DFT results

SrAl2Po4 (space group I422) / PBEsol / volume of the conventional unit cell 482.1 Å³ / number of atoms in the cell 14
HfTi2Cr2N5 (space group R3m) / HSE06 / cell volume (hexagonal axes, Z = 3) 289.8 Å³ / volume per atom 9.660 Å³
Cs2CuInCl6 (space group I4/mmm) / r²SCAN+rVV10 / conventional cell volume (Z = 2) 526.6 Å³
BaIr2Ni (space group R3m) / LDA / unit cell volume (hexagonal axes, 12 atoms) 253.6 Å³
KReO4 (potassium tetraoxorhenate(VII)) (space group I41/amd) / r²SCAN+rVV10 / unit cell volume 448.3 Å³ / number of atoms in the cell 24
BaCa3Zn2 (space group P4mm) / r2SCAN / unit cell volume 198.1 Å³ / number of formula units Z 1
Lu2MgZrO6 (space group Cmc21) / HSE06 / unit-cell volume (40 atoms) 482.8 Å³
MgVO3 (space group Cmcm) / MACE-MPA-0 (machine-learned potential) / unit cell volume (Z = 4) 292.1 Å³